Calculated properties

Task: estimate the PET-MAD-S 1.6+D3(BJ) (machine-learned potential) result for MgHg5S3Se3 (P3m1).
Answer: cell volume V 322.6 Å³ and number of formula units Z 1

Q: What does r²SCAN+U give for monoclinic Fe2O3 (Cm, No. 8)?
A: The cell volume (Z = 8) is 445.2 Å³.